Simulation summary

At the DFT-r2SCAN level, Sr2Br3Cl (P-4m2) shows an average volume per atom of 33 A^3/atom.
At the r2SCAN with HSE06 band edges level, a Si_Ga center in Ga5O12Sc3 (Ia-3d) (on the 24d position, fractional coordinates 0.38, 0, 0.25) (remark: further charges may be stable) shows a zero-phonon transition energy for hole capture by the q = 0 defect of 4.97 eV, a reorganisation energy λ for hole capture by a centre of charge 0 of 0.82 eV, an average phonon energy for hole capture in charge state 0 of 67 meV, a lower bound on the Huang–Rhys factor S for hole capture in charge state 0 of 12.2, a classical NMP hole-capture barrier (initial charge state 0) of 5.30 eV and a PL peak position for radiative hole capture by the 0 charge state of 4.16 eV.
At the MS0 level, CFO3RbSr (P-6m2) (+2% biaxial strain parallel to (10-10), zero out-of-plane strain) shows an energy difference ΔE with respect to the unstrained lattice of 3.624 meV atom⁻¹ and an average in-plane normal stress (+ tensile, − compressive) of 2.021 GPa.
At the DFT-PBEsol level, CdMg2STe2 (C222) shows a lowest optical-branch frequency at the BZ center (negative for an imaginary mode) of 14.39 cm⁻¹.
At the DFT-r2SCAN level, huntite (C4CaMg3O12) shows an elastic shear modulus of 47 GPa and a Young's modulus of 124 GPa.
According to DFT-r2SCAN, Zr4RuZn3 (P4/mmm) has a D(EF) of 0.31 per eV per atom.
At the r2SCAN shifted to the HSE06 gap level, AlPuF6 (Fm-3m) shows a direct absorption onset at α = 10 μm⁻¹ of 7.14 eV, an optical absorption coefficient for vertical transitions at a wavelength of 589 nm of 0.00 per μm and an ideal solar cell efficiency η (thickness L = 0.5 μm, direct absorption) of 0.0 %.
At the r2SCAN+rVV10 level, P-3m1 La2O3(01-11) on I-42d AgAlTe2(101), fit 2 shows a W_sep of 1.19 J/m^2, a minimum interfacial distance of 1.74 angstrom and an interface dipole potential of -1.89 eV.
At the DFT-r2SCAN level, F5KNbORb2 (I4mm) shows an avg. Bader vol. (Rb) of 27.8 Å³, an avg. Bader vol. (K) of 17.8 Å³, an avg. Bader vol. (Nb) of 10.9 Å³, an avg. Bader vol. (O) of 19.0 Å³ and an avg. Bader vol. (F) of 16.8 Å³.
At the EV93 level, ordered Cs0.5Rb0.5HTe (Pm) shows a calculated min. direct gap of 3.012 eV.
According to r2SCAN shifted to the HSE06 gap, AsO4TlZn (P2_1) has a static index of refraction (electronic only) of 1.88, an electronic contribution to the dielectric constant of 3.53, a refractive index at a wavelength of 589 nm of 1.92, an optical birefringence (λ → ∞) of 0.007, a birefringence at a wavelength of 589 nm of 0.008 and an Abbe number of 28.
At the DFT-HSE06 level, a F_Se center in In3Sc3Se8Zr (R-3m) (Wyck. 6c, x/a = 0, y/b = 0, z/c = 0.23) shows a (+1/0) level relative to the valence band maximum of 0.28 eV and a (+1/0) level's depth below the conduction band minimum of 0.01 eV.
At the r2SCAN+rVV10 level, C2H6N4S (C2/c) shows a zz component of the S electric-field-gradient tensor in its principal axis system of 21.2 ×10²¹ V/m², an asymmetry parameter of the electric field gradient at S of 0.49, an absolute value of the nuclear quadrupole coupling constant of sulfur of 35.5 MHz and a position of the highest-frequency peak in the sulfur NQR spectrum of 18.4 MHz.
At the r2SCAN+rVV10 with HSE06 band edges level, a Mg_i center in ordered MgTe0.75S0.25 (Pmn2_1) (remark: further charges may be stable) shows a zero-phonon transition energy for hole capture by the q = +1 defect of 2.20 eV, a reorganisation energy λ for hole capture by a centre of charge +1 of 0.62 eV, an average phonon energy for hole capture in charge state +1 of 25 meV, a lower bound on the Huang–Rhys factor S for hole capture in charge state +1 of 25.3, a classical NMP hole-capture barrier (initial charge state +1) of 1.01 eV and a PL peak position for radiative hole capture by the +1 charge state of 1.58 eV.
At the DFT-r2SCAN level, Ni5CuZn6 (Cmmm) (remark: elastically unstable) shows an elastic stiffness C44 of 110 GPa, an elastic stiffness C55 of 111 GPa and an elastic stiffness C66 of -12.9 GPa.
According to DFT-HSE06, a (010)-oriented CaHfS3 surface (Pnma) (top layer S, then Hf, from the bulk band edges) has a surface electron affinity (EA) of 4.5 eV.
According to DFT-r2SCAN, Ge2IrMn2RhTi2 (P-4m2) has a number of electrons in occupied 5d states per Ir atom of 8.0, an iridium 5d band centre (filled states only, valence band top at zero) of -4.22 eV, a number of electrons in occupied 4s states per Ge atom of 1.3, a germanium 4s band centre (filled states only, valence band top at zero) of -10.55 eV, a number of electrons in occupied 4p states per Ge atom of 3.1 and a germanium 4p band centre (filled states only, valence band top at zero) of -4.92 eV.
According to DFT-r2SCAN, a (111)-oriented Ag2CdS3SiTe surface (Cm) (top layer Ag, then S, from the bulk band edges) has a surface electron affinity (EA) of 4.4 eV.
According to DFT-r2SCAN, ordered GaP0.4As0.6 (Cm) (P = 6 GPa) has a lowest optical-branch frequency at the BZ center (negative for an imaginary mode) of 72.50 cm⁻¹.
According to DFT-HSE06, Gd on Hf's site in monoclinic HfO2 (P21/c) (remark: 4f levels left out) has a (+1/−1) level relative to the valence band maximum of 0.75 eV and a (+1/−1) level's depth below the conduction band minimum of 4.97 eV.
At the DFT-r2SCAN level, CuPt2Zr (Pmmn) shows an imaginary part of the interband dielectric function at 0.5 eV of 22, an imaginary part of the interband dielectric function at 0.75 eV of 28, an imaginary part of the interband dielectric function at 1 eV of 22, an imaginary part of the interband dielectric function at 1.25 eV of 19, an imaginary part of the interband dielectric function at 1.5 eV of 22 and an imaginary part of the interband dielectric function at 2 eV of 23.
At the DFT-r2SCAN level, B20 MnSi (+2.25% (001) biaxial strain) shows a lowest optical-branch frequency at the BZ center (negative for an imaginary mode) of 180.4 cm⁻¹.
At the DFT-r2SCAN level, NbW4Mo3 (Pmmm) shows a ħω_p (intraband, unscreened) of 7.21 eV, a lowest plasmon frequency of 12.41 eV, a localized surface plasmon resonance quality factor −ε1/ε2 at 633 nm of 0.04, a solar-weighted absorptance of an optically thick sample of 36 %, a light transmittance τv of a 10 nm layer of 17 % and a width of the hyperbolic region of 0.00 eV.
According to r2SCAN+rVV10, C11H12N2O4S (P-1) has a zz component of the S electric-field-gradient tensor in its principal axis system of 8.59 ×10²¹ V/m², an asymmetry parameter of the electric field gradient at S of 0.33, an absolute value of the nuclear quadrupole coupling constant of sulfur of 14.4 MHz and a position of the highest-frequency peak in the sulfur NQR spectrum of 7.34 MHz.
At the PBEsol+SOC level, antifluorite CMg2 shows a lowest optical-branch frequency at the BZ center (negative for an imaginary mode) of 374.1 cm⁻¹.
At the DFT-r2SCAN level, GaInS3SeZn (P1) shows a ∂Eg/∂p of 67.7 meV/GPa, a calculated volumetric deformation potential of the energy gap of -2.89 eV, a calculated direct-gap volume deformation potential aV of -2.89 eV and a bulk modulus (K) of 42.7 GPa.
According to MACE-MPA-0 (machine-learned potential), MnFe6Al5 (Cmmm) (-2% biaxial strain in the (001) plane) has an average volume per atom of 12 A^3/atom.
According to DFT-r2SCAN, YScIr2Ge4 (Immm) has a shortest Ir–Ge bond length of 2.44 angstrom, a shortest Sc–Ge bond length of 2.86 angstrom and a shortest Y–Ir bond length of 3.14 angstrom.
According to rVV10, a Bi_Te center in MoSe3SnTe (P3m1) (substituted fraction x = 1/4) has a mean density of states in a window of roughly ±0.4 eV centred on EF of 0.401 states/eV per atom.
According to r2SCAN+rVV10 shifted to the HSE06 gap, Cs2Se3Th (C2/m) has a refractive index n for 589 nm light polarised normal to (001) of 2.26, a refractive index along the b axis at 589 nm of 2.32 and a refractive index along the a axis at 589 nm of 2.33.
According to r2SCAN with HSE06 band edges, N on O's site in β-K2CO3 (C2/c) (site 8f at 0.17 0.4 0.69) has a zero-phonon transition energy for hole capture by the q = -1 defect of 3.41 eV, a reorganisation energy λ for hole capture by a centre of charge -1 of 1.25 eV, an average phonon energy for hole capture in charge state -1 of 92 meV, a lower bound on the Huang–Rhys factor S for hole capture in charge state -1 of 13.5 and a PL peak position for radiative hole capture by the -1 charge state of 2.16 eV.
According to r2SCAN with HSE06 band edges, a V_Se center in CuInSe3Zr (Cmcm) (8f position, fractional coordinates 0, 0.37, 0.05, synthesis conditions most favouring the defect) (remark: further charges may be stable) has a formation energy at the VBM for charge state +2 of 0.80 eV, a formation energy at the VBM for charge state +1 of 1.35 eV and a formation energy at the VBM for charge state 0 of 1.73 eV.